Calculated properties

hexagonal Mg2Ti3O8 (P6_3mc), point defect Co_i by r²SCAN, against HSE06's band edges → depth of the defect's deepest level from the nearer band edge 2.14 eV
orthorhombic sodium aluminum iodide (Pnma), point defect Te_I by r²SCAN+rVV10, against HSE06's band edges → depth of the defect's deepest level from the nearer band edge 1.58 eV, donor depth below Ec 3.70 eV, EA − EV 1.58 eV, classical capture barrier height in the configuration coordinate diagram 0.94 eV
orthorhombic Mg5ZnN4 (Pmmn), point defect Cu_i by r²SCAN, against HSE06's band edges → depth of the defect's deepest level from the nearer band edge 0.49 eV